Calculated properties

Compound & Space group & System & Theory & Remark & Formation energy [eV atom⁻¹] & measured \\
\hline
LaNiIr & P-6m2 & - & DFT (r2SCAN) & - & -0.54 & - \\
tetragonal Mg$_{4}$PbP$_{2}$Bi$_{2}$ & P4/mmm & - & rSCAN & - & -0.26 & - \\
YSc3Al2N6 & P2/m & - & DFT (r2SCAN) & - & -1.69 & - \\
orthorhombic WTi & Amm2 & - & DFT (r2SCAN) & - & -0.01 & - \\
rhombohedral PdNa$_{6}$P$_{2}$ & R-3m & - & DFT (r2SCAN) & - & -0.46 & - \\
CdHgZn4S6 & P3m1 & - & DFT (PBEsol) & - & -0.66 & - \\
magnesiochromite (Cr$_{2}$MgO$_{4}$) & - & - & r2SCAN+D4 & - & -2.69 & formation enthalpy -426.3 kcal/mol (298 K) \\
monoclinic V$_{4}$Ba$_{2}$Te$_{3}$O$_{18}$ & C2/c & - & r2SCAN, corrected for spin-orbit coupling & - & -2.25 & - \\
rhombohedral Sc$_{2}$NiSiO$_{6}$ & R-3 & - & hybrid DFT (HSE06) & - & -2.92 & - \\
Rb2ZnPu3O12 & P-1 & - & r2SCAN+U & - & -2.27 & - \\
monoclinic C$_{14}$H$_{12}$CoN$_{4}$O$_{2}$ & C2/c & - & r2SCAN+rVV10 & - & -0.14 & - \\
tetragonal NiCuLiF$_{6}$ & P4$_{2}$nm & - & r2SCAN+U & - & -2.26 & - \\
orthorhombic NbVP$_{2}$ & Pmc2$_{1}$ & - & PET-MAD-S 1.6 (machine-learned potential) & - & -0.89 & - \\
orthorhombic GaZnLiAs$_{2}$ & Fdd2 & - & DFT (r2SCAN) & - & -0.51 & - \\
Cd2SnSiP4 & I-4 & - & PET-OMat-S (machine-learned potential) & - & -0.16 & - \\
monoclinic TcNaO$_{4}$ & P2$_{1}$/c & - & r2SCAN+rVV10 & - & -1.78 & - \\
orthorhombic Cu$_{5}$Pt$_{5}$La$_{2}$ & Pmmm & - & DFT (r2SCAN) & - & -0.69 & - \\
TiWN2 & Pmmn & - & WC & doubtful: it includes the strain energy of another functional's geometry & -1.37 & - \\
rhombohedral SnZn$_{2}$SiO$_{6}$ & R3 & - & SevenNet-l3i5+D3(BJ) (machine-learned potential) & - & -1.84 & - \\
tetragonal AuCo$_{2}$Zr$_{2}$ & P4/mbm & - & DFT (r2SCAN) & - & -0.38 & - \\
Zr5Ta & P-62m & - & DFT (r2SCAN) & - & 0.10 & - \\
Rb2U3WO12 & C2/m & - & r2SCAN+U & - & -2.94 & - \\
TaRh & P4/mmm & - & DFT (r2SCAN) & - & -0.50 & - \\
La3Ag3Al8 & Immm & - & DFT (r2SCAN) & - & -0.41 & - \\
monoclinic AuCa$_{2}$Ge$_{2}$ & C2/m & - & DFT (PBEsol) & - & -0.74 & - \\
triclinic MnCuTe$_{3}$ & P-1 & - & r2SCAN+rVV10 & - & -0.24 & - \\
Pb$_{x}$Rh$_{1-x}$O$_{2}$ (x = 0.25) & P4$_{2}$/mnm & random solid solution & DFT (r2SCAN) & - & -0.90 & - \\
monoclinic Al$_{3}$Ir$_{2}$Y$_{2}$ & C2/m & - & DFT (r2SCAN) & - & -0.95 & - \\
monoclinic PbCdAg$_{2}$O$_{4}$ & P2/m & - & WC & - & -0.71 & - \\
cubic BiCa$_{4}$Au$_{4}$Sb$_{3}$ & P-43m & - & hybrid DFT (HSE06) & - & -0.85 & - \\
hexagonal Zr$_{6}$BSb$_{2}$ & P-62m & - & DFT (r2SCAN) & - & -0.70 & - \\
monoclinic AlNaS$_{2}$ & C2/c & - & MS2 & doubtful: it includes the strain energy of another functional's geometry & -1.34 & - \\